DFT results

RhZn2Ge2 (C2/m)
functional: DFT-r2SCAN
colour parameter L*: 82
CIELAB a*: 1
colour coordinate b*: 3
CIELAB chroma C*: 3

CaCu3Al2 (Cmmm)
functional: DFT-r2SCAN
colour parameter L*: 79
CIELAB a*: 1
colour coordinate b*: 6
CIELAB chroma C*: 6

WMoTe2S2 (P-6m2)
functional: r²SCAN+rVV10
colour parameter L*: 69
CIELAB a*: 2
colour coordinate b*: -1
CIELAB chroma C*: 2

Sc2Ru3Ga2 (C2/m)
functional: DFT-r2SCAN
colour parameter L*: 78
CIELAB a*: 2
colour coordinate b*: 5
CIELAB chroma C*: 5

LaAu4InAl2 (R-3m)
functional: DFT-r2SCAN
colour parameter L*: 83
CIELAB a*: -1
colour coordinate b*: -4
CIELAB chroma C*: 5

TmMn2 (P63/mmc)
functional: DFT-r2SCAN
colour parameter L*: 76
CIELAB a*: 2
colour coordinate b*: 3
CIELAB chroma C*: 4

Y3Co4B4C3 (I4/mmm)
functional: DFT-r2SCAN
colour parameter L*: 77
CIELAB a*: 1
colour coordinate b*: 2
CIELAB chroma C*: 2

Sc3RuAl3Sn2 (P-62m)
functional: DFT-r2SCAN
colour parameter L*: 73
CIELAB a*: 0.00
colour coordinate b*: -7
CIELAB chroma C*: 7

AgZn3Ga3 (P63/m)
functional: DFT-r2SCAN
colour parameter L*: 95
CIELAB a*: 0.00
colour coordinate b*: 0.00
CIELAB chroma C*: 0.00

Ti2VZnN (P4/mmm)
functional: DFT-r2SCAN
colour parameter L*: 80
CIELAB a*: -6
colour coordinate b*: 3
CIELAB chroma C*: 7

VMo14Cr (P4/mmm)
functional: DFT-r2SCAN
colour parameter L*: 82
CIELAB a*: -1
colour coordinate b*: 2
CIELAB chroma C*: 2

Pd7Cu2 (P-31m)
functional: DFT-r2SCAN
colour parameter L*: 86
CIELAB a*: 1
colour coordinate b*: 3
CIELAB chroma C*: 3